{"formula": "Yb3InC", "sg": "Pm-3m", "xc": "r²SCAN", "Re εr at 633 nm wavelength": 4.1, "Im(ε) at 633 nm": 11}